compound, space group, system, functional, remark, result
hcp Hf, P63/mmc, dilute Sn impurity, r2SCAN, it replaces Hf, solution energy relative to the elemental solute -0.82 eV; solution energy E_sol at solute saturation 0.34 eV; volume change -2.4 Å³ per solute atom
hcp Al, P63/mmc, dilute Mn impurity, r2SCAN, it replaces Al, solution energy relative to the elemental solute -0.54 eV; volume change -5.0 Å³ per solute atom; impurity moment μ_imp 3.5 μ_B
face-centered cubic Rh, -, dilute Cr impurity, r2SCAN, it replaces Rh, solution energy relative to the elemental solute -0.55 eV; solution energy E_sol at solute saturation 0.07 eV; volume change -0.8 Å³ per solute atom; impurity moment μ_imp 2.5 μ_B
L10 PtCo, P4/mmm, dilute Sr impurity, r2SCAN, it replaces Co; with a chemical potential of -0.1 eV for the replaced atom, solution energy relative to the elemental solute 1.33 eV
ScB9N, R-3m, dilute Ir impurity, r2SCAN, it replaces Sc; with a chemical potential of -3.3 eV for the replaced atom, solution energy relative to the elemental solute 1.97 eV
Pd, Fm-3m, dilute Fe impurity, r2SCAN, it replaces Pd, solution energy relative to the elemental solute -0.91 eV; solution energy E_sol at solute saturation 0.03 eV; volume change -2.4 Å³ per solute atom; impurity moment μ_imp 3.6 μ_B